| formula | symmetry | method | remark | mixing energy relative to Li₂O and Ag₂O in the P42/mnm structure [meV per atom] |
|---|---|---|---|---|
| LiAgO | Cmmm | r²SCAN | doubtful: the cell and its end members may not have kept one structure | -24.76 |